- ordered Hf0.5Ti0.5O2 [P1], CB electrons: HSE06 + spin-orbit coupling (remark: The electrons are so heavy that they may hop rather than move in bands, which the calculation assumes) maximum S²σ/τ at 300 K 6.7 ×10¹⁰ W/(m K² s), maximum S²σ/τ at 600 K 8.9 ×10¹⁰ W/(m K² s), maximum S²σ/τ at 900 K 10 ×10¹⁰ W/(m K² s)
- Cu3TlSe2 [C2/m], CB electrons: r2SCAN + spin-orbit coupling (remark: The undoped crystal's own electrons and holes change the coefficient by 10 μV/K or more up to 10¹⁸ per cm³ at 300 K, up to 10²⁰ at 600 K and up to 10²⁰ at 900 K, and the second set's often at heavier doping and lower temperature too. Those values hang on the gap, and on giving electrons and holes the same relaxation time. r2SCAN usually makes a gap too narrow. HSE06 gives these bands a gap of 0.62 eV) maximum power factor per unit relaxation time (PF/τ) for Seebeck magnitudes ≥ 100 μV/K at 300 K 10 ×10¹⁰ W/(m K² s)
- silver aluminum selenide (AgAlSe2) [P4_2/m], mobile holes (h⁺): r2SCAN + spin-orbit coupling maximum S²σ/τ at 300 K 7.6 ×10¹⁰ W/(m K² s), maximum S²σ/τ at 600 K 18 ×10¹⁰ W/(m K² s), maximum S²σ/τ at 900 K 26 ×10¹⁰ W/(m K² s)
- BiAgCa [P6_3mc], mobile holes (h⁺): HSE06 + spin-orbit coupling maximum S²σ/τ at 300 K 0.80 ×10¹⁰ W/(m K² s), maximum S²σ/τ at 600 K 2.6 ×10¹⁰ W/(m K² s), maximum S²σ/τ at 900 K 5.7 ×10¹⁰ W/(m K² s)
- half-Heusler zirconium nickel tin, mobile holes (h⁺): r2SCAN + spin-orbit coupling (remark: The undoped crystal's own electrons and holes change the coefficient by 10 μV/K or more up to 10¹⁸ per cm³ at 600 K and up to 10²⁰ at 900 K, and the second set's often at heavier doping and lower temperature too. Those values, of which some even have their sign reversed, hang on the gap, and on giving electrons and holes the same relaxation time. HSE06 gives these bands a gap of 0.58 eV) maximum S²σ/τ at 300 K 19 ×10¹⁰ W/(m K² s), maximum S²σ/τ at 600 K 46 ×10¹⁰ W/(m K² s), maximum S²σ/τ at 900 K 75 ×10¹⁰ W/(m K² s)
- BiMgO3 [P21/c], electrons: r2SCAN + spin-orbit coupling maximum power factor per unit relaxation time (PF/τ) for Seebeck magnitudes ≥ 100 μV/K at 300 K 10 ×10¹⁰ W/(m K² s)
- Ca2BN2Cl [Pnma], mobile holes (h⁺): r2SCAN + spin-orbit coupling maximum S²σ/τ at 300 K 15 ×10¹⁰ W/(m K² s)
- Ag2GeTe3 [Cmc21], electrons: r2SCAN + spin-orbit coupling (remark: The undoped crystal's own electrons and holes change the coefficient by 10 μV/K or more up to 10¹⁹ per cm³ at 600 K and up to 10²⁰ at 900 K, and the second set's often at heavier doping and lower temperature too. Those values hang on the gap, and on giving electrons and holes the same relaxation time. r2SCAN usually makes a gap too narrow. HSE06 gives these bands a gap of 0.44 eV) maximum S²σ/τ at 300 K 8.9 ×10¹⁰ W/(m K² s), maximum S²σ/τ at 600 K 20 ×10¹⁰ W/(m K² s), maximum S²σ/τ at 900 K 25 ×10¹⁰ W/(m K² s)